{"formula": "TmCoIrB2", "sg": "Fdd2", "xc": "PBE", "cell volume (40 atoms) [Å³]": 525.6, "volume per atom [Å³]": 13.14}